Task: estimate the DFT (r2SCAN) result for Al2CsFI6 (Pa-3, No. 205).
Answer: D_calc 3.39 g/cm3, energy above the convex hull of competing phases 39 meV per atom and cohesive energy 3.03 eV atom⁻¹

Task: estimate the r2SCAN+U result for MnUO4 (manganese uranium oxide) (Imma, No. 74) (evaluated at temperature T = 300 K).
Answer: median phonon mean free path for heat conduction 18 nm, median heat-carrier speed 2.6 km/s and median phonon lifetime (heat-carrying modes) 6.4 ps

Task: estimate the r2SCAN+rVV10 result for Ba3Ag2Zn2Sb4 (P-3m1).
Answer: interband part of Im ε(ω) at a photon energy of 0.5 eV 1.3, interband part of Im ε(ω) at a photon energy of 0.75 eV 0.96, interband part of Im ε(ω) at a photon energy of 1 eV 0.86, interband part of Im ε(ω) at a photon energy of 1.25 eV 0.95, interband part of Im ε(ω) at a photon energy of 1.5 eV 2.9 and interband part of Im ε(ω) at a photon energy of 2 eV 19

Q: What does DFT (r2SCAN) give for the Mg-Pd-Au compound Mg5PdAu4 (P4/mmm, No. 123)?
A: The Re(ε) at 633 nm is -26 and the imaginary relative permittivity (2nk) at 633 nm is 11.